First-principles data

Zn$_3$Ag$_2$Mg$_3$ in Pmmm, No. 47 by r2SCAN → mean Bader charge (Mg) 1.56 e, mean Bader charge (Ag) -1.34 e, mean Bader charge (Zn) -0.67 e
Tc$_2$N in P6$_3$/mmc, No. 194 by r2SCAN → phonon-limited resistivity at 300 K along the best direction in r2SCAN, with any correction for spin-orbit coupling 23.18 μΩ cm
Cu$_3$PSe$_4$ in Pmn2$_1$, No. 31, (010) slab, top layer Cu$_2$Se$_2$, then PSe, from the bulk band edges by r2SCAN → surface ionization energy 4.79 eV
Mg$_4$RbP$_3$ in P4/mmm, No. 123 by HSE06 → calculated band gap 1.92 eV
Zn$_6$PdRh in P4/mmm, No. 123 by r2SCAN → states at the Fermi level 0.35 per eV per atom
C$_{20}$F$_{18}$ in C2, No. 5 by r2SCAN+D3(BJ) → volume 11.2 Å³/atom
Ca$_3$SrTe$_4$ in Cmmm, No. 65, V$_{Ca}$ center, 4f (0.25, 0.25, 0.5), growth limit minimizing the defect's ΔH$_f$ by r2SCAN+rVV10 with HSE06 band edges → formation energy with Fermi level at valence band top (charge +2) 1.69 eV, formation energy with Fermi level at valence band top (charge -1) 2.50 eV, formation energy with Fermi level at valence band top (charge -2) 2.98 eV
TiHfTe$_4$ in P2/m, No. 10, at 4.5 gigapascals by rVV10 → volume 26.7 Å³/atom
Zn$_2$Ni$_3$Mo in P4/mmm, No. 123 by r2SCAN → permittivity at 633 nm (ε1) -7.0, permittivity at 633 nm (ε2) 24
KCsS in F$\bar{4}$3m, No. 216 by PBEsol → calculated smallest direct gap 2.614 eV
BaWO4 in I41/amd by r2SCAN → elastic constant (C11) 103 GPa, elastic constant (C12) 19.9 GPa, elastic constant (C13) 35.5 GPa, elastic constant (C33) 137 GPa, elastic constant (C44) 15.0 GPa, elastic constant (C66) 1.0 GPa
FeMn$_2$B$_2$ in P4/mbm, No. 127 by PBEsol+DMFT at 600 K with a fixed double counting, paramagnetic → paramagnet's gap by DMFT 0.0 eV, mass enhancement by DMFT 3.37, electronic heat capacity coefficient γ by DMFT, per formula unit 86.4 mJ/(mol K²), largest instantaneous local moment along one axis by DMFT 2.32 μB, lasting local moment by DMFT 1.38 μB
Mg$_7$ScN$_2$ in P$\bar{3}$m1, No. 164 by r2SCAN → shear modulus 38 GPa, Young's modulus 94 GPa
Sr2MnHfO6 in C2/m, at 600 K by r2SCAN+U → lattice thermal conductivity 2.5 W/(m K), isotopically pure lattice thermal conductivity 2.5 W/(m K), lattice thermal conductivity in 100 nm grains 2.4 W/(m K), lattice thermal diffusivity 0.78 mm²/s, isochoric heat capacity 3.16 MJ/(m³ K), heat capacity weighted anharmonic linewidth percent of frequency 5.6
TiSi$_2$ (010) (Cmcm) on top of tetragonal Sr$_4$As$_2$O (001) by r2SCAN+rVV10 → shortest distance across 2.51 Å, interface dipole 2.10 eV
CrLaTeO$_6$ in P$\bar{3}$1c, No. 163, at a temperature of 300 K by r2SCAN+U → median free path (heat carriers) 25 nm, median speed (heat carriers) 2.7 km/s, median lifetime (heat carriers) 9.8 ps